* Ge2In2S5 (space group P-3m1): SOGGA D(E) averaged from about 0.2 eV below to about 0.2 eV above EF 0.192 states/eV per atom
* CuPdSnS4 (space group Imma): r²SCAN logarithmic volume derivative of the magnetic moment 5.39, bulk modulus 90.0 GPa